DFT-HSE06 predicts that Zr₆Ag₇F₃₁ in R-3 has a volume of the conventional unit cell (hexagonal axes, Z = 3) of 1690 Å³ and a volume per atom of 12.80 Å³.

SOGGA11 predicts that PbGe₂SSe₂ in P3m1 has a volume of the conventional unit cell (Z = 2) of 266.1 Å³.

revTPSS gives θ-TaN in P-6m2 a volume of the conventional unit cell of 21.57 Å³ and a number of atoms in the cell of 2.

LAK gives Li₄Cl₃F in Pm-3m a volume of the conventional unit cell (Z = 1) of 118.5 Å³.

GFN1-xTB (tight binding) gives InGa₅As₆ in P3m1 a volume of the conventional unit cell (12 atoms) of 290.4 Å³.

DFT-r2SCAN predicts that K4OBr2 in I4/mmm has a volume of the conventional unit cell of 437.6 Å³, a number of formula units Z of 2 and a volume per atom of 31.26 Å³.

r²SCAN+rVV10 predicts that C₁₂H₁₀Cl₃N₂Sb in P-1 has a volume of the conventional unit cell (Z = 2) of 665.8 Å³.

vdW-DF-cx gives ordered CaTe₀.₂Se₀.₈ in I4/mmm a volume of the conventional unit cell of 534.4 Å³ and a number of atoms in the cell of 20.

r²SCAN+rVV10 predicts that NbAg₃Te₄ in P-43m has a volume of the conventional unit cell (Z = 1) of 255.0 Å³ and a volume per atom of 31.87 Å³.

DFT-PBEsol gives NbSc₃P₄ in P6₃/mmc a volume of the conventional unit cell of 276.5 Å³, a number of formula units Z of 2 and a volume per atom of 17.28 Å³.

MACE-MPA-0 (machine-learned potential) gives Sn₂NbSr₃O₉ in P-3m1 a volume of the conventional unit cell of 208.6 Å³ and a number of formula units Z of 1.

DFT-r2SCAN gives ScAsO₃ in Pnma a volume of the conventional unit cell of 238.2 Å³, a number of formula units Z of 4 and a volume per atom of 11.91 Å³.